First-principles data

According to GGA-PBE, CoPd4Ga [Pnma] has a unit cell volume of 351.6 Å³ and a number of atoms in the cell of 24.

According to GGA-PBEsol, WNi3 [P4/mmm] has a unit cell volume (Z = 1) of 46.89 Å³.

According to GGA-PBEsol, ordered Al0.75Ga0.25Sb [P-43m] has a unit cell volume (8 atoms) of 233.3 Å³.

According to r²SCAN, La2AlGe [Amm2] has a cell volume (Z = 2) of 225.7 Å³.